{"compound": "La4Ni3Sn8", "space_group": "Pmm2, no. 25", "method": "r2SCAN", "lanthanum 5d occupation number per atom": 2.2, "mean energy of the filled lanthanum 5d states measured from the Fermi level [eV]": -2.16, "lanthanum 4f occupation number per atom": 0.2, "mean energy of the filled lanthanum 4f states measured from the Fermi level [eV]": -1.43, "nickel 3d occupation number per atom": 8.9, "mean energy of the filled nickel 3d states measured from the Fermi level [eV]": -1.90}